According to DFT-PBEsol, an Ag(Cd) center in UCdO₄ [No. 166] (1 in 4) has a total magnetic moment per cell of 1 Bohr magnetons and a largest local spin magnetic moment μ_spin of 0.370 Bohr magnetons.